Simulation summary

AlGaP2 (P-4m2, No. 115) | GFN1-xTB (tight binding) | unit cell volume 87.65 Å³ | number of formula units Z 1